Computed values

With r2SCAN+rVV10, we obtain for Er6IrI10 (space group P-1) (remark: 4f levels left out) an energy above the convex hull of 0.0 meV per atom, a crystal density of 6.73 g/cm3 and a formation energy with SOC of -1.442 eV per atom.

With r2SCAN+rVV10, we obtain for CaSbS<sub>2</sub>Br (space group C2/m) an energy above the convex hull of 8 meV per atom, a cohesive energy per atom of 3.87 eV per atom, a crystal density of 3.82 g/cm3 and a formation energy with SOC of -1.331 eV per atom.

Calculations on Ba<sub>3</sub>GeO<sub>4</sub> (space group Pmn2<sub>1</sub>) with r2SCAN meta-GGA yield an energy above the convex hull of 127 meV per atom, a cohesive energy per atom of 5.13 eV per atom and a crystal density of 5.58 g/cm3.

Calculations on β-KBiSe<sub>2</sub> with r2SCAN+rVV10 yield an energy above the convex hull of 0.0 meV per atom, a cohesive energy per atom of 3.15 eV per atom, a crystal density of 5.63 g/cm3 and a formation energy with SOC of -0.851 eV per atom.